Task: estimate the DFT (r2SCAN) result for BaScO2F [P4/mmm, no. 123].
Answer: volume of the conventional unit cell 72.10 Å³, number of formula units Z 1 and volume per atom 14.42 Å³

Task: estimate the PET-OMat-S (machine-learned potential) result for V7Fe6 [R-3m, no. 166].
Answer: volume of the conventional unit cell (hexagonal axes) 474.0 Å³, number of formula units Z 3 and volume per atom 12.15 Å³